Computed values

According to r2SCAN + SOC, Mo1 Se2 Te2 W1 [No. 156] has a spin splitting of the conduction band of 18 meV.